Simulation summary

r2SCAN+rVV10 run on monoclinic C10H10CoN12O2 in P2_1/c, No. 14 finished: opposite-spin valence band edge below the VBM = 0.21 eV, conduction band edge splitting ΔEc between spin channels = 0.18 eV
r2SCAN+rVV10 run on cubic Se1 Te3 Zn4 in P-43m, No. 215 finished: elastic tensor component C11 = 77.4 GPa, elastic tensor component C12 = 44.3 GPa, elastic tensor component C44 = 35.3 GPa
r2SCAN shifted to the HSE06 gap run on wurtzite cadmium(II) oxide finished: n(0) = 2.32, ε_inf = 5.37, refractive index n (λ = 589 nm) = 2.15, zero-frequency electronic birefringence Δn(0) = 0.089, birefringence value (Δn) at λ = 589 nm = 0.126, photon energy at which the direct absorption coefficient reaches 1 μm⁻¹ = 1.11 eV; vs measured: CdO (Fm-3m): refractive index 2.37 (at 589 nm), electronic permittivity 5.9
r2SCAN run on orthorhombic Ir1 Ni1 W1 in Imm2, No. 44 finished: elastic tensor component C11 = 543 GPa, elastic tensor component C12 = 264 GPa, elastic tensor component C13 = 142 GPa, elastic tensor component C22 = 408 GPa, elastic tensor component C23 = 274 GPa, elastic tensor component C33 = 575 GPa
r2SCAN run on trigonal Bi1 Mo1 O6 Pa1 in P-31c, No. 163 finished: ab-plane effective electron mass = 5.2 m_e, effective mass of electrons along the crystallographic c axis = 12 m_e
r2SCAN run on orthorhombic O13 Pb4 Sb2 Sn2 in Imm2, No. 44, 121Sb Mössbauer spectrum finished: Sb isomer shift δ (vs. InSb) = 8.32 mm/s, eQV_zz(Sb) = -3.09 mm/s, EFG Vzz (Sb) = 7.04 ×10²¹ V/m², asymmetry parameter of the electric field gradient at Sb = 0.05
r2SCAN+rVV10 run on tetragonal Al2 Cu1 Li1 Te4 in I-4, No. 82 finished: E_form = -0.60 eV/atom
r2SCAN run on tetragonal Cu3 S4 Si1 in I-42m, No. 121 finished: bulk elastic modulus = 90 GPa
revPBE0 run on α-trizinc diphosphide in P4_2/nmc, No. 137 finished: calculated Eg^dir = 1.745 eV; vs measured: band gap 1.5 eV
r2SCAN+D3(BJ) run on BaAl2PbO6 in R-3 finished: mean atomic volume = 14.8 Å^3/atom
r2SCAN run on monoclinic Ge24 Ni1 Sc4 V23 in C2, No. 5, (1 1 -1) surface finished: E_surf = 1.85 J/m^2
r2SCAN run on Ag2BeGeO4 in I-4 finished: phonon free energy at 50 K = 67 meV atom⁻¹, phonon free energy at 100 K = 64 meV atom⁻¹, phonon free energy at 200 K = 50 meV atom⁻¹, phonon free energy at 298 K = 30 meV atom⁻¹, phonon free energy at 600 K = -70 meV atom⁻¹, phonon free energy at 1000 K = -256 meV atom⁻¹